compound	space group	case	functional	remark	result
reidite (ZrSiO4)	I41/a	interstitial H	r2SCAN with HSE06 band edges	-	transition level above valence band (+1/-1) 4.62 eV; transition level below conduction band (+1/-1) 1.36 eV
rutile HfO2	P42/mnm	Nb on Hf's site	r2SCAN with HSE06 band edges	-	transition level above valence band (0/-1) 4.24 eV; transition level above valence band (-1/-2) 4.91 eV; transition level above valence band (-2/-3) 5.42 eV
zinc-blende ZnSe	F-43m, #216	Se<sub>Zn</sub> defect	r2SCAN with HSE06 band edges	-	transition level above valence band (+2/+1) 0.20 eV; transition level below conduction band (+2/+1) 2.21 eV; transition level above valence band (+1/0) 0.67 eV; transition level below conduction band (+1/0) 1.74 eV; transition level above valence band (0/-1) 1.79 eV; transition level below conduction band (0/-1) 0.62 eV
SrAs	P-62m, #189	Se<sub>As</sub> defect, Wyckoff site 4h, x = 1/3, y = 2/3, z = 0.21	HSE	further charges may be stable	transition level above valence band (0/-1) 0.25 eV; transition level below conduction band (0/-1) 0.41 eV
Li3NbO4	P2/c	Li on Nb's site	HSE	further charges may be stable	transition level above valence band (-2/-4) 2.98 eV; transition level below conduction band (-2/-4) 2.50 eV
scheelite-type ScVO4	I41/a	Sc vacancy	r2SCAN with HSE06 band edges	-	transition level above valence band (-1/-3) 1.30 eV; transition level below conduction band (-1/-3) 2.68 eV
GeAs<sub>2</sub>O<sub>4</sub>	P2<sub>1</sub>/c, #14	O<sub>i</sub> defect	r2SCAN with HSE06 band edges	further charges may be stable	transition level above valence band (0/-2) 1.93 eV; transition level below conduction band (0/-2) 2.05 eV
27R-SiC	R3m, #160	V<sub>C</sub> defect, Wyckoff position 3a (0, 0, 0.25)	HSE	-	transition level above valence band (+2/+1) 1.70 eV; transition level below conduction band (+2/+1) 1.22 eV; transition level below conduction band (+1/0) 1.03 eV; transition level above valence band (0/-1) 2.83 eV; transition level below conduction band (0/-1) 0.09 eV; transition level above valence band (-1/-2) 2.86 eV
alpha-quartz SiO<sub>2</sub>	P3<sub>2</sub>21, #154	Li<sub>i</sub>–Ga<sub>Si</sub>	r²SCAN	Ga_Si–Li_i(-2) can rearrange into a lower defect; the host may rearrange around Ga_Si–Li_i(-2); some electrons of Ga_Si–Li_i(-2) may be the host's own; Ga_Si–Li_i can rearrange into a lower defect	transition level above valence band (0/-2) 6.45 eV
Ge<sub>7</sub>Si<sub>25</sub>	P1, #1	N<sub>Ge</sub> defect, Wyckoff position 1a (0.87, 0.37, 0.75)	DD-RSH-CAM	further charges may be stable	transition level above valence band (+1/-1) 0.51 eV; transition level below conduction band (+1/-1) 0.49 eV
V2O3(SeO3)2	P21/c	Mo on V's site, site 4e at 0.04 0.17 0.43	r2SCAN+rVV10 with HSE06 band edges	-	transition level above valence band (+1/0) 2.44 eV; transition level below conduction band (+1/0) 0.87 eV
Ba3(PO4)2	R-3m	N on O's site, site 18h at 0.15 0.85 0.57	HSE	-	transition level above valence band (+1/0) 1.17 eV; transition level below conduction band (+1/0) 5.83 eV; transition level above valence band (0/-1) 2.76 eV; transition level below conduction band (0/-1) 4.24 eV
CaIn<sub>2</sub>O<sub>4</sub>	Fd-3m, #227	La<sub>Ca</sub> defect	r2SCAN with HSE06 band edges	further charges may be stable	transition level above valence band (+1/0) 3.51 eV; transition level below conduction band (+1/0) 0.05 eV
amorphous Al–N–O (42.9 at.% Al, 14.3 at.% N and 42.9 at.% O)	-	Si<sub>Al</sub> defect, mean value for the sites sampled	r²SCAN	the same calculation in HSE06 failed its lab check in oxides; a learned potential made the glass	transition level above valence band (+1/0) 3.72 eV; transition level above valence band (0/-1) 2.97 eV; transition level above valence band (+1/-1) 3.34 eV
laurionite-type Pb(OH)I	-	Cl<sub>O</sub> defect	DD-RSH-CAM	-	transition level above valence band (+1/-1) 2.45 eV; transition level below conduction band (+1/-1) 1.78 eV
ullmannite-type BiIrSe	-	Br<sub>Se</sub> defect	r2SCAN with HSE06 band edges	further charges may be stable	transition level above valence band (+1/0) 1.17 eV; transition level below conduction band (+1/0) 0.01 eV